Computed values

HSE06+SOC predicts that holes in BaSr3Sb2O [I4mm] has a Seebeck coefficient at 600 K (doping 1e+18 per cm³) of 504 μV/K, a Seebeck coefficient at 600 K (doping 1e+19 per cm³) of 308 μV/K, a Seebeck coefficient at 600 K (doping 1e+20 per cm³) of 130 μV/K and a Seebeck coefficient at 600 K (doping 1e+21 per cm³) of 43 μV/K. r2SCAN+SOC predicts that electron carriers in trigonal Hf$_2$N$_2$S [P-3m1] has a Seebeck coefficient at 600 K (doping 1e+18 per cm³) of -548 μV/K, a Seebeck coefficient at 600 K (doping 1e+19 per cm³) of -351 μV/K, a Seebeck coefficient at 600 K (doping 1e+20 per cm³) of -167 μV/K and a Seebeck coefficient at 600 K (doping 1e+21 per cm³) of -49 μV/K. HSE06+SOC predicts that electron carriers in monoclinic La$_4$Te$_3$S$_4$ [C2/m] has a Seebeck coefficient at 600 K (doping 1e+18 per cm³) of -691 μV/K, a Seebeck coefficient at 600 K (doping 1e+19 per cm³) of -493 μV/K, a Seebeck coefficient at 600 K (doping 1e+20 per cm³) of -296 μV/K and a Seebeck coefficient at 600 K (doping 1e+21 per cm³) of -98 μV/K. HSE06+SOC gives electron carriers in monoclinic C$_{16}$H$_{16}$CdO$_{10}$S [C2] (remark: The electrons are so heavy that they may hop rather than move in bands, which the calculation assumes) a Seebeck coefficient at 600 K (doping 1e+18 per cm³) of -738 μV/K, a Seebeck coefficient at 600 K (doping 1e+19 per cm³) of -539 μV/K, a Seebeck coefficient at 600 K (doping 1e+20 per cm³) of -339 μV/K and a Seebeck coefficient at 600 K (doping 1e+21 per cm³) of -125 μV/K. r2SCAN+SOC predicts that p-type conduction in monoclinic NbOI$_2$ [C2] (remark: The undoped crystal's own electrons and holes change the coefficient by 10 μV/K or more up to 10¹⁹ per cm³ at 900 K, and the second set's often at heavier doping and lower temperature too. Those values, of which some even have their sign reversed, hang on the gap, and on giving electrons and holes the same relaxation time. r2SCAN usually makes a gap too narrow. HSE06 gives these bands a gap of 1.61 eV) has a Seebeck coefficient at 600 K (doping 1e+18 per cm³) of 738 μV/K, a Seebeck coefficient at 600 K (doping 1e+19 per cm³) of 542 μV/K, a Seebeck coefficient at 600 K (doping 1e+20 per cm³) of 344 μV/K and a Seebeck coefficient at 600 K (doping 1e+21 per cm³) of 150 μV/K. r2SCAN+SOC gives p-type conduction in orthorhombic Tl$_2$P$_2$S$_6$ [Immm] a Seebeck coefficient at 600 K (doping 1e+18 per cm³) of 736 μV/K, a Seebeck coefficient at 600 K (doping 1e+19 per cm³) of 538 μV/K, a Seebeck coefficient at 600 K (doping 1e+20 per cm³) of 340 μV/K and a Seebeck coefficient at 600 K (doping 1e+21 per cm³) of 147 μV/K. r2SCAN+SOC gives p-type conduction in trigonal SrBi$_2$O$_6$ [P-31m] (remark: The holes are so heavy that they may hop rather than move in bands, which the calculation assumes) a Seebeck coefficient at 600 K (doping 1e+18 per cm³) of 844 μV/K, a Seebeck coefficient at 600 K (doping 1e+19 per cm³) of 646 μV/K, a Seebeck coefficient at 600 K (doping 1e+20 per cm³) of 448 μV/K and a Seebeck coefficient at 600 K (doping 1e+21 per cm³) of 252 μV/K. HSE06+SOC gives holes in LuMoO4Cl [P-1] a Seebeck coefficient at 600 K (doping 1e+18 per cm³) of 750 μV/K, a Seebeck coefficient at 600 K (doping 1e+19 per cm³) of 552 μV/K, a Seebeck coefficient at 600 K (doping 1e+20 per cm³) of 352 μV/K and a Seebeck coefficient at 600 K (doping 1e+21 per cm³) of 145 μV/K. r2SCAN+SOC predicts that electrons in Rb2CuVS4 [Fddd] (remark: The undoped crystal's own electrons and holes change the coefficient by 10 μV/K or more up to 10¹⁸ per cm³ at 900 K, and the second set's often at heavier doping and lower temperature too. Those values hang on the gap, and on giving electrons and holes the same relaxation time. r2SCAN usually makes a gap too narrow) has a Seebeck coefficient at 600 K (doping 1e+18 per cm³) of -756 μV/K, a Seebeck coefficient at 600 K (doping 1e+19 per cm³) of -557 μV/K, a Seebeck coefficient at 600 K (doping 1e+20 per cm³) of -359 μV/K and a Seebeck coefficient at 600 K (doping 1e+21 per cm³) of -166 μV/K. HSE06+SOC predicts that p-type conduction in tetragonal CsN$_3$ has a Seebeck coefficient at 600 K (doping 1e+18 per cm³) of 868 μV/K, a Seebeck coefficient at 600 K (doping 1e+19 per cm³) of 669 μV/K, a Seebeck coefficient at 600 K (doping 1e+20 per cm³) of 471 μV/K and a Seebeck coefficient at 600 K (doping 1e+21 per cm³) of 274 μV/K. HSE06+SOC predicts that electron carriers in cubic TiS$_2$ has a Seebeck coefficient at 600 K (doping 1e+19 per cm³) of -229 μV/K, a Seebeck coefficient at 600 K (doping 1e+20 per cm³) of -129 μV/K and a Seebeck coefficient at 600 K (doping 1e+21 per cm³) of -53 μV/K. r2SCAN+SOC predicts that electron carriers in orthorhombic BiCuS$_2$ [Pnma] (remark: The undoped crystal's own electrons and holes change the coefficient by 10 μV/K or more up to 10¹⁸ per cm³ at 600 K and up to 10²⁰ at 900 K, and the second set's often at heavier doping and lower temperature too. Those values hang on the gap, and on giving electrons and holes the same relaxation time. r2SCAN usually makes a gap too narrow) has a Seebeck coefficient at 600 K (doping 1e+18 per cm³) of -437 μV/K, a Seebeck coefficient at 600 K (doping 1e+19 per cm³) of -489 μV/K, a Seebeck coefficient at 600 K (doping 1e+20 per cm³) of -307 μV/K and a Seebeck coefficient at 600 K (doping 1e+21 per cm³) of -140 μV/K.